* Bi₂ZnTiMoO₉ (space group Cm): r2SCAN+rVV10 total moment μ_tot 0.00 μB per formula unit
* Ra2Zr6N9 (space group P-3): r2SCAN meta-GGA total moment μ_tot 0.00 μB per formula unit
* Hf₄CN (space group R3̄m): r2SCAN meta-GGA total moment μ_tot 0.00 μB per formula unit
* Ba₂Mg(BO₃)₂ (space group R3̄m): DFT (PBE) total moment μ_tot 0.00 μB per formula unit